Compound; Symmetry; Functional; Remark; Net magnetic moment [μB/formula unit]
Ir2LiPr2; No. 71; r²SCAN; 4f moments left out; 0.00
Co2VSn; Fm-3m; r²SCAN; -; 3.0
As4NbTi4VZr2; No. 38; GGA-PBEsol; another spin order may be lower; 1.15
AmCaO6Ra2; No. 14; r²SCAN; -; 0.00
Sc2Se4Ti; No. 65; r²SCAN; another spin order may be lower; 1.39
MnO6Si2Zn; No. 15; PBE+U; -; 0.00
Sn5Te6; C2/m; r²SCAN; -; 0.00
Al3NiTi2; No. 194; r²SCAN; -; 2.55
Se4Tb3; No. 220; r2SCAN+rVV10; 4f moments left out; 0.00
Cr2O3; R-3c; HSE; not the ground state; 6.0
CaMnNiGe2; I-4m2; r²SCAN; -; 0.00
YCd4O(BO3)3; Cm; HSE; -; 0.00
AuCoLa4; No. 15; r²SCAN; -; 0.00
monoclinic perovskite BiMnO3; No. 15; r2SCAN+rVV10; -; 4.0
MnS3Sn; No. 11; rev-vdW-DF2; another spin order may be lower; 4.13
half-Heusler PtScSn; -; r²SCAN; -; 0.00